First-principles data

| Compound | Space group | Functional | Result |
|---|---|---|---|
| SrRhAg | No. 74 | DFT-r2SCAN | nearest neighbours (Ag–Ag) 2.79 Å; nearest neighbours (Rh–Ag) 2.80 Å; nearest neighbours (Sr–Rh) 3.23 Å |
| Tl3NpBr7 | No. 8 | r²SCAN+rVV10 | nearest neighbours (Np–Br) 2.77 Å; nearest neighbours (Tl–Br) 3.19 Å |
| Li4PrEr3Te8 | R-3m | r²SCAN+rVV10 | nearest neighbours (Li–Te) 2.97 Å; nearest neighbours (Er–Te) 3.05 Å; nearest neighbours (Pr–Te) 3.15 Å |
| InI | Cmcm | r²SCAN+rVV10 | nearest neighbours (In–I) 3.21 Å |
| Pb5I2F8 | No. 160 | r²SCAN+rVV10 | nearest neighbours (Pb–F) 2.26 Å; nearest neighbours (F–F) 2.60 Å; nearest neighbours (Pb–I) 3.36 Å |
| CaPb2SnCl8 | No. 10 | r²SCAN+rVV10 | nearest neighbours (Ca–Cl) 2.73 Å; nearest neighbours (Sn–Cl) 2.81 Å; nearest neighbours (Pb–Cl) 2.88 Å |
| LaY2 | No. 12 | DFT-r2SCAN | nearest neighbours (Y–Y) 3.54 Å; nearest neighbours (La–La) 3.57 Å |
| Ca2UMoO6 | No. 146 | r²SCAN+U | nearest neighbours (Mo–O) 2.13 Å; nearest neighbours (U–O) 2.15 Å; nearest neighbours (Ca–O) 2.32 Å |
| Pt5GeSb | No. 123 | DFT-r2SCAN | nearest neighbours (Pt–Sb) 2.70 Å; nearest neighbours (Pt–Ge) 2.78 Å |
| Y3PdAl5 | No. 189 | DFT-r2SCAN | nearest neighbours (Pd–Al) 2.73 Å; nearest neighbours (Al–Al) 2.75 Å; nearest neighbours (Y–Pd) 2.90 Å |
| CaRuIrSi2 | No. 119 | DFT-r2SCAN | nearest neighbours (Ir–Si) 2.37 Å; nearest neighbours (Ru–Si) 2.37 Å; nearest neighbours (Ca–Si) 3.20 Å |
| ZrCo12B6 | R-3m | DFT-r2SCAN | nearest neighbours (Co–B) 1.98 Å; nearest neighbours (Zr–B) 2.95 Å |
| SrRhPtGe2 | I-4m2 | DFT-r2SCAN | nearest neighbours (Pt–Ge) 2.49 Å; nearest neighbours (Rh–Ge) 2.49 Å; nearest neighbours (Sr–Ge) 3.29 Å |
| C9H12Br2CuN4O3 | No. 2 | r²SCAN+rVV10 | nearest neighbours (Cu–O) 1.89 Å; nearest neighbours (H–Br) 2.20 Å |
| TiCrMn2 | No. 225 | DFT-r2SCAN | nearest neighbours (Cr–Mn) 2.63 Å; nearest neighbours (Ti–Mn) 2.63 Å |
| RbCaBiBr6 | No. 149 | r²SCAN+rVV10 | nearest neighbours (Bi–Br) 2.87 Å; nearest neighbours (Ca–Br) 2.89 Å; nearest neighbours (Rb–Br) 3.37 Å |
| Mg4P6N12Te | No. 217 | DFT-r2SCAN | nearest neighbours (P–N) 1.63 Å; nearest neighbours (Mg–N) 2.07 Å; nearest neighbours (Mg–Te) 2.73 Å |
| MnRh3 | No. 59 | DFT-r2SCAN | nearest neighbours (Mn–Rh) 2.68 Å; nearest neighbours (Rh–Rh) 2.68 Å |
| Ca3PI3 | No. 214 | r²SCAN+rVV10 | nearest neighbours (Ca–P) 2.87 Å; nearest neighbours (Ca–I) 3.15 Å |
| NaSrFe2Cl8 | C2/m | r²SCAN+U+rVV10 | nearest neighbours (Fe–Cl) 2.20 Å; nearest neighbours (Na–Cl) 2.72 Å; nearest neighbours (Sr–Cl) 2.90 Å |
| MgFe(CO3)2 | P-1 | r²SCAN+U | nearest neighbours (C–O) 1.28 Å; nearest neighbours (Mg–O) 2.08 Å; nearest neighbours (Fe–O) 2.13 Å |
| C10H16N2O4 | P21/c | r²SCAN+rVV10 | nearest neighbours (H–O) 1.02 Å; nearest neighbours (C–H) 1.08 Å; nearest neighbours (C–O) 1.22 Å; nearest neighbours (C–N) 1.33 Å |
| IrV2Te6 | No. 12 | DFT-r2SCAN | nearest neighbours (Ir–Te) 2.66 Å; nearest neighbours (V–Te) 2.69 Å |
| CaPb2RuO6 | No. 148 | DFT-r2SCAN | nearest neighbours (Ru–O) 1.93 Å; nearest neighbours (Ca–O) 2.32 Å; nearest neighbours (Pb–O) 2.47 Å |
| FeNi2 | No. 12 | DFT-r2SCAN | nearest neighbours (Fe–Ni) 2.46 Å |
| CaMg9Pd3 | No. 12 | DFT-r2SCAN | nearest neighbours (Mg–Pd) 2.73 Å; nearest neighbours (Ca–Mg) 3.29 Å |
| Ba3Pd4Sb4 | No. 47 | r²SCAN+rVV10 | nearest neighbours (Pd–Sb) 2.61 Å; nearest neighbours (Ba–Pd) 3.51 Å; nearest neighbours (Ba–Sb) 3.52 Å |
| Ni2RhIr | No. 119 | DFT-r2SCAN | nearest neighbours (Ni–Ir) 2.56 Å; nearest neighbours (Ni–Rh) 2.56 Å |
| SZO | No. 12 | DFT-r2SCAN | nearest neighbours (Zr–O) 2.01 Å; nearest neighbours (Sr–O) 2.41 Å |
| SmPtAs | No. 194 | DFT-r2SCAN | nearest neighbours (Pt–As) 2.49 Å; nearest neighbours (Sm–Pt) 3.10 Å; nearest neighbours (Sm–As) 3.11 Å |
| BaY2In3 | No. 123 | DFT-r2SCAN | nearest neighbours (Y–In) 3.24 Å; nearest neighbours (Ba–In) 3.68 Å |
| Rb4SrU3O12 | Im-3m | DFT-r2SCAN | nearest neighbours (U–O) 1.93 Å; nearest neighbours (Sr–O) 2.46 Å; nearest neighbours (Rb–O) 3.10 Å |